{"formula": "TaNb2In", "sg": "Cmmm", "xc": "r2SCAN", "plasma frequency [eV]": 5.43, "rms Fermi velocity [×10⁵ m/s]": 5.10, "resistivity times mean free path [×10⁻¹⁶ Ω m²]": 9.12, "lowest plasma frequency [eV]": 4.22, "highest plasma frequency [eV]": 6.12, "resistivity times mean free path along best axis [×10⁻¹⁶ Ω m²]": 6.91}
{"formula": "MgSc2O", "sg": "R-3m", "xc": "MACE-MPA-0 (machine-learned potential)", "shear modulus (Hill average) [GPa]": 49.14, "Young's modulus (Hill average) [GPa]": 122.3, "elastic constant C11 [GPa]": 193.5, "elastic constant C12 [GPa]": 59.99, "elastic constant C13 [GPa]": 32.76, "elastic constant C33 [GPa]": 112.9}
{"formula": "lithium niobate-type MgTiO3", "case": "H interstitial (H_i)", "xc": "r²SCAN with HSE06 band edges", "zero phonon line (hole capture at charge 0) [eV]": 4.22, "relaxation energy (hole capture at charge 0) [eV]": 0.84, "mean phonon energy (hole capture at charge 0) [meV]": 83, "lower bound on the Huang Rhys factor (hole capture at charge 0)": 10.2, "classical barrier to nonradiative capture (hole capture at charge 0) [eV]": 3.36, "emission peak if radiative (hole capture at charge 0) [eV]": 3.37}
{"formula": "ordered Hg0.5Cd0.5Te", "sg": "Pnma", "xc": "r²SCAN+rVV10", "volume [Å³/atom]": 40.0}
{"formula": "ordered HfTe0.75Se0.25", "sg": "C2", "xc": "PET-OMat-S (machine-learned potential)", "volume [Å³/atom]": 22.6}
{"formula": "Cs2BaSrTe2F2", "sg": "P4mm", "case": "P = 4.5 GPa", "xc": "PBEsol", "volume [Å³/atom]": 27.9}
{"formula": "AlBN2", "sg": "Pm", "case": "uniaxial strain ε = +1% along [100]", "xc": "rVV10", "lowest optical phonon at the zone centre (negative if imaginary) [cm⁻¹]": 273.8}
{"formula": "MgTa2Ir3Sb3", "sg": "Cc", "case": "Sb vacancy, site 4a at 0.24 0.08 0.76", "xc": "r²SCAN with HSE06 band edges", "remark": "further charges may be stable", "transition level above valence band (-2/-3) [eV]": 1.14, "transition level below conduction band (-2/-3) [eV]": 0.38}
{"formula": "PdPt3Ag2Ga2", "sg": "I4mm", "xc": "r2SCAN", "computed band gap [eV]": 0.00}
{"formula": "Ba2(NO3)(OH)3", "sg": "P-62m", "xc": "r2SCAN", "gap slope with pressure [meV/GPa]": -90.7, "computed gap slope with log volume [eV]": 4.49, "computed least direct gap slope with log volume [eV]": 4.49, "hydrostatic bulk modulus [GPa]": 49.5}
{"formula": "La2YCBi", "sg": "P4/mmm", "xc": "r²SCAN+rVV10", "reflectance (450 nm) [%]": 35, "reflectance (550 nm) [%]": 26, "reflectance (633 nm) [%]": 31, "reflectance (650 nm) [%]": 32}
{"formula": "Cs2Ce2US6", "sg": "C2/m", "xc": "r²SCAN+rVV10", "volume [Å³/atom]": 33.4}
{"formula": "Pb2Ni(PO4)2", "sg": "P2_1/c", "xc": "r²SCAN+U", "formation energy [eV/atom]": -2.11}
{"formula": "Tl2Ag3(PO4)3", "sg": "C2/c", "xc": "HSE06", "computed band gap [eV]": 2.08}
{"formula": "Ba2LaTaO6", "sg": "R-3", "case": "+0.75% uniaxial strain along [1-100]", "xc": "PBEsol", "energy relative to the unstrained cell [meV/atom]": -0.837, "uniaxial stress, positive in tension [GPa]": 0.528}
{"formula": "La3YAl8", "sg": "P3m1", "case": "(10-10) surface, ending in LaYAl over 2 Al", "xc": "r2SCAN", "work function [eV]": 3.01}
{"formula": "SnGeSi6", "sg": "I-4", "case": "+2.4% biaxial strain in the (100) plane", "xc": "MACE-MPA-0 (machine-learned potential)", "volume [Å³/atom]": 23.1}
{"formula": "CdMoTeO6", "sg": "P-421m", "xc": "r²SCAN+rVV10 and r²SCAN", "largest longitudinal e [C/m²]": 0.64, "largest longitudinal d [pC/N]": 15.4, "largest shear d [pC/N]": 37.1, "size of hydrostatic d [pC/N]": 0.0, "largest longitudinal g [mV m/N]": 77.5, "largest thickness coupling k2 [%]": 2.1}
{"formula": "GaAlBP3", "sg": "P3m1", "xc": "MACE-MPA-0 (machine-learned potential)", "remark": "without LO-TO splitting", "highest zone-center phonon frequency [cm-1]": 546}
{"formula": "Li3MnO4", "sg": "Pmn21", "case": "F substituting for O (site 1 of 3), 6.25% F", "xc": "r2SCAN", "net spin moment of the cell [μB]": 9, "largest spin moment on one atom [μB]": 2.421}
{"formula": "Hf2PdAg", "sg": "P4/mmm", "case": "on the lattice of Lu2PdAg", "xc": "MACE-MPA-0 (machine-learned potential)", "lowest optical phonon at the zone centre (negative if imaginary) [cm⁻¹]": -32.24}
{"formula": "LaAgSnTe3", "sg": "P21/m", "case": "holes", "xc": "r²SCAN+SOC", "remark": "The undoped crystal's own electrons and holes change the coefficient by 10 μV/K or more up to 10¹⁸ per cm³ at 900 K, and the second set's often at heavier doping and lower temperature too. Those values hang on the gap, and on giving electrons and holes the same relaxation time. r2SCAN usually makes a gap too narrow. HSE06 gives these bands a gap of 1.11 eV", "highest power factor over relaxation time (300 K) [×10¹⁰ W/(m K² s)]": 3.4, "highest power factor over relaxation time (600 K) [×10¹⁰ W/(m K² s)]": 8.3, "highest power factor over relaxation time (900 K) [×10¹⁰ W/(m K² s)]": 14}
{"formula": "Zn2GeO4", "sg": "I-42d", "case": "P = 9 GPa", "xc": "PBEsol", "computed smallest direct gap [eV]": 1.994, "experiment": "Zn2GeO4 (R-3) at ambient pressure: band gap 4.9 eV (300 K)"}
{"formula": "24R-SiC", "case": "Al dopant on a Si site (Al_Si), 3a position (0, 0, 0.71), optimal growth conditions for forming this defect", "xc": "r²SCAN with HSE06 band edges", "remark": "further charges may be stable", "formation energy with Fermi level at valence band top (charge -1) [eV]": 2.21}
{"formula": "ordered Ge0.5Si0.5O2", "sg": "I-4", "xc": "r2SCAN", "rms displacement along one axis at 0 K (Ge) [Å]": 0.039, "rms displacement along one axis at 0 K (Si) [Å]": 0.044, "rms displacement along one axis at 0 K (O) [Å]": 0.061}
{"formula": "Cs4InF5", "sg": "I4", "xc": "r²SCAN-L", "formation energy [eV/atom]": -2.56}
{"formula": "AsTe", "sg": "Fm-3m", "xc": "r²SCAN+rVV10", "states at the Fermi level per eV per atom of its element (As 4s)": 0.031, "states at the Fermi level per eV per atom of its element (As 4p)": 0.55, "states at the Fermi level per eV per atom of its element (Te 5s)": 0.055, "states at the Fermi level per eV per atom of its element (Te 5p)": 0.29}
{"formula": "KPuGeS3", "sg": "P2_1/m", "xc": "r²SCAN+rVV10 shifted to the HSE06 gap", "computed onset above band gap [eV]": 0.16, "direct absorption at 589 nm [per μm]": 5.5, "efficiency of an ideal solar cell 0.5 μm thick by direct absorption [%]": 27.1}
{"formula": "ScCoSi2", "sg": "P6_3/mmc", "xc": "r2SCAN", "density [g/cm³]": 4.69, "cohesive energy [eV/atom]": 5.25, "states at Fermi level [per eV per atom]": 0.099}
{"formula": "Fm-3m Cs2PbCl6(100) on C2/c BiVO4(010)", "xc": "r²SCAN+rVV10 with HSE06 band edges", "valence offset (film less substrate) [eV]": 0.207, "conduction offset (film less substrate) [eV]": -0.509}
{"formula": "CdBeS2", "sg": "I-42d", "case": "vacant S site (Vac_S)", "xc": "DD-RSH-CAM", "transition level above valence band (+2/0) [eV]": 1.90, "transition level below conduction band (+2/0) [eV]": 2.16}
{"formula": "half-Heusler ScPdBi", "sg": "F-43m", "xc": "r2SCAN", "remark": "without LO-TO splitting", "highest zone-center phonon frequency [cm-1]": 192}